First-principles data

[full matrix elements in PBEsol, on HSE06's bands] ordered Cs0.5Rb0.5SH (space group I4/m, tetragonal): electron mobility calculated with full electron–phonon matrix elements = 41 cm2/V·s
[full matrix elements in PBEsol, on HSE06's bands] ZnBeTe2 (space group P-4m2, tetragonal): electron mobility calculated with full electron–phonon matrix elements = 290 cm2/V·s
[full matrix elements in PBEsol, on HSE06's bands] Ag2BeSnS4 (space group I-42m, tetragonal): electron mobility calculated with full electron–phonon matrix elements = 430 cm2/V·s
[full matrix elements in PBEsol, on HSE06's bands] ZrGe2O6 (space group P-31m, trigonal), carriers: electrons: electron mobility calculated with full electron–phonon matrix elements = 35 cm2/V·s